Calculated properties

r2SCAN meta-GGA run on TaMoCo6 (space group Pmm2) finished: density of states at the Fermi level with spin-orbit coupling = 0.54 per eV per atom
r2SCAN meta-GGA run on HfIrPtZn (space group F-43m) finished: density of states at the Fermi level with spin-orbit coupling = 0.57 per eV per atom, cohesive energy with SOC = 5.55 eV per atom